DFT results

HSE06 + spin-orbit coupling run on trigonal ordered CdTe0.8Se0.2 (space group No. 156), mobile electrons finished: thermoelectric power at 900 K and a carrier density of 1e+18 cm⁻³ = -368 μV/K, thermoelectric power at 900 K and a carrier density of 1e+19 cm⁻³ = -181 μV/K, thermoelectric power at 900 K and a carrier density of 1e+20 cm⁻³ = -57 μV/K
optB88-vdW run on monoclinic ordered MoTe1.25S0.75 (space group No. 8), under +3% shear between [001] and [010] finished: computed energy band gap = 0.6 eV
TM run on MgHf3C (space group Pm-3m) finished: near-Fermi-level density of states (DOS, window half-width ≈ 0.2 eV) = 0.423 states/eV per atom
r²SCAN+rVV10 run on Fm-3m Ag(100) on P42/nmc ZrO2(001) finished: shortest interatomic distance across the interface = 2.30 Å, interface dipole potential = 0.12 eV
DFT (r2SCAN) run on tetragonal Mg-Ta-Al compound Mg2TaAl5 (space group No. 139) finished: bare intraband plasma frequency ħω_p = 4.74 eV, lowest principal unscreened plasma frequency = 3.54 eV, lowest plasmon energy = 15.79 eV, Q_LSP (−ε′/ε″) at 633 nm = 0.07, solar energy absorption of an opaque layer = 37 %, visible light transmission (VLT) through a 10 nm film = 13 %
DFT (r2SCAN) run on orthorhombic PtSnTe (platinum tin telluride) (space group No. 29) finished: average QTAIM charge of Pt = -0.82 e, average QTAIM charge of Sn = 0.86 e, average QTAIM charge of Te = -0.04 e
hybrid DFT (HSE06) run on trigonal CsLiCeBr6 (cesium lithium cerium bromide) (space group No. 163) finished: computed energy band gap = 2.7 eV
r²SCAN and HSE06 run on Gd2Ge2O7 (space group P1) finished: maximum squared thickness-shear coupling factor = 11.1 %, max. e31,f (clamped film) = 1.39 C m⁻²